DFT results

Formula & Space group & Case & Functional & Remark & Result \\
\hline
C8H12O4 & P-1 & at 8 GPa & r2SCAN+D3(BJ) & - & m_h* (harmonic average over directions) 1.905 m₀ \\
YScAl2N4 & No. 10 & - & SCAN & - & m_h* (harmonic average over directions) 0.470 m₀ \\
CsSbSTe & No. 160 & - & PBEsol+D3(BJ) & - & m_h* (harmonic average over directions) 0.554 m₀ \\
Ca3Nb2O8 & No. 166 & - & r²SCAN & doubtful & m_h* (harmonic average over directions) 1.901 m₀ \\
SeO2 & No. 26 & biaxial ε_∥ = -2%, (010) plane & GAM & - & m_h* (harmonic average over directions) 1.886 m₀; median optical transition energy 6.969 eV \\
Al2Ga3N3O3 & No. 25 & - & GGA-PBEsol & doubtful & m_h* (harmonic average over directions) 2.198 m₀ \\
CaAgRhH6 & F-43m & - & LMBJ & - & m_h* (harmonic average over directions) 1.415 m₀ \\
Au2SiS3 & Cmc21 & - & LMBJ & - & m_h* (harmonic average over directions) 0.778 m₀ \\
CsKAgSb & No. 40 & - & GGA-PBEsol & doubtful & m_h* (harmonic average over directions) 2.737 m₀ \\
vacancy-ordered double perovskite Cs2TeCl6 & Fm-3m & - & GGA-PBEsol & - & m_h* (harmonic average over directions) 2.099 m₀; shear modulus (VRH average) 6.18 GPa; isotropic Young's modulus in the Voigt–Reuss–Hill (VRH) scheme 15.63 GPa; single-crystal elastic constant C11 17.65 GPa; single-crystal elastic constant C12 7.77 GPa; single-crystal elastic constant C44 7.18 GPa \\
Ba2SrZr3O9 & Pm & on the lattice of Ba2SrTi3O9 & GGA-PBEsol & - & m_h* (harmonic average over directions) 0.747 m₀ \\
BaCdAsF & No. 129 & - & GGA-PBEsol & - & m_h* (harmonic average over directions) 0.346 m₀ \\
Ag2SrGeCl6 & R3 & - & GGA-PBEsol & doubtful & m_h* (harmonic average over directions) 1.516 m₀ \\
Ga3AlN3P & Pm & - & r²SCAN & doubtful: the gap is so narrow that the bands may be inverted & m_h* (harmonic average over directions) 0.357 m₀ \\
ScSbCr2O6 & No. 146 & - & HISS & not the ground state; doubtful & m_h* (harmonic average over directions) 3.549 m₀ \\
TlHBr2 & No. 140 & - & MN12-L & - & m_h* (harmonic average over directions) 0.642 m₀ \\